Within the RPA on formation and cohesion (on PBE's orbitals), CsK2Sb [Fm-3m] is found to have a formation energy in the random phase approximation of -0.53 eV/atom and a RPA cohesive energy of 1.79 eV/atom.
Pt2In3 [P-3m1] was studied in the RPA on formation and cohesion (on PBEsol's orbitals) (remark: from fcc In), where its formation energy in the random phase approximation equals -0.55 eV/atom.